{"formula": "CaLaSb4", "sg": "Cmmm", "xc": "r2SCAN+rVV10", "spectral width of the indefinite-permittivity range [eV]": 2.02, "average interband contribution to Im(ε) in the 800–2500 nm range": 20}
{"formula": "NaH3Se2O6", "sg": "P21/c", "xc": "DFT (r2SCAN)", "number of 1s electrons per hydrogen atom in filled states": 0.4, "H 1s-band center vs. VBM (occupied states) [eV]": -6.85, "number of 4p electrons per selenium atom in filled states": 2.2, "Se 4p-band center vs. VBM (occupied states) [eV]": -4.58, "number of 2p electrons per oxygen atom in filled states": 4.9, "O 2p-band center vs. VBM (occupied states) [eV]": -2.70}
{"formula": "zincblende BN", "xc": "r2SCAN shifted to the HSE06 gap", "photon energy at which the direct absorption coefficient reaches 10 μm⁻¹ [eV]": 10.60, "direct absorption coefficient at 589 nm [per μm]": 0.00, "ideal PCE at 0.5 μm absorber thickness (direct transitions only) [%]": 0.0}
{"formula": "Sc2SnO2", "sg": "I4/mmm", "xc": "DFT (r2SCAN)", "bare Drude plasma energy [eV]": 5.39, "smallest principal Drude plasma energy ħω_p [eV]": 0.48, "lowest plasmon energy [eV]": 5.42, "solar absorptance at zero transmittance [%]": 47, "spectral width of the indefinite-permittivity range [eV]": 1.41}